La₃MgN [Pm3̄m, #221] / GGA-PBEsol / net magnetization: 0.0 Bohr magnetons per atom